- Bi2MnTe4 (space group R-3m): r²SCAN+rVV10 mean αL (100 K) 13.0 ppm/K, mean αL (200 K) 14.5 ppm/K, mean αL (300 K) 14.8 ppm/K, mean αL (400 K) 14.9 ppm/K, mean αL (500 K) 15.0 ppm/K, mean αL (700 K) 15.0 ppm/K